Simulation summary

| crystal | space group | method | result |
|---|---|---|---|
| GaAlN2 | P3m1 | PBE+D3 | conventional cell volume (8 atoms) 88.22 Å³; volume per atom 11.03 Å³ |
| Sn₃Si₇ | I4̄m2, No. 119 | PBEsol | volume of the unit cell 475.3 Å³; number of formula units Z 2 |